Calculations on Pm-3m NbIr3(110) on I4/mmm Bi2O2Se(103) with r2SCAN+rVV10 yield a shortest distance across of 2.06 Å.
Calculations on P-3m1 Ta2C(0001) on C2/m AlNbO4(001) with r2SCAN+rVV10 yield a shortest distance across of 2.06 Å and an interface dipole of 1.05 eV.
With r2SCAN+rVV10, we obtain for tetragonal Pb2ZrTiO6(100) [perovskite (110)]/orthorhombic BiInO3(100) a shortest distance across of 1.97 Å.
With r2SCAN+rVV10, we obtain for hexagonal NaO(10-10)/cubic C(110) a shortest distance across of 1.46 Å.
Calculations on D88 Ti5Si3(10-10)/tetragonal GeO2(100) with r2SCAN+rVV10 yield a shortest distance across of 1.84 Å and an interface dipole of -2.05 eV.
Calculations on chalcopyrite MgGeP2(001)/cubic SrTiO3(100), coincidence cell 2 with r2SCAN+rVV10 yield a shortest distance across of 1.69 Å.
Calculations on orthorhombic Cu2GeTe3(010)/cubic CdS(110) with r2SCAN+rVV10 yield a shortest distance across of 2.25 Å and an interface dipole of -0.51 eV.
With r2SCAN+rVV10, we obtain for hexagonal Nb2AlC(0001)/hexagonal AlN(0001)A a shortest distance across of 2.07 Å and an interface dipole of -0.270 eV.
With r2SCAN+rVV10, we obtain for fcc Co(110)/orthorhombic Si2CN4(100) a shortest distance across of 1.95 Å and an interface dipole of -0.174 eV.
Calculations on P-6m2 MoP(0001) on I41/a SrZnF4(101) with r2SCAN+rVV10 yield a shortest distance across of 2.11 Å and an interface dipole of 0.36 eV.
With r2SCAN+rVV10, we obtain for I4/mmm In(101) on P4/mmm NbRu(110), fit 3 a shortest distance across of 2.86 Å and a contact potential of -0.461 eV.
Calculations on hexagonal Nb2AlC(0001)/trigonal CaCd2Sb2(0001) with r2SCAN+rVV10 yield a shortest distance across of 2.86 Å and an interface dipole of 0.89 eV.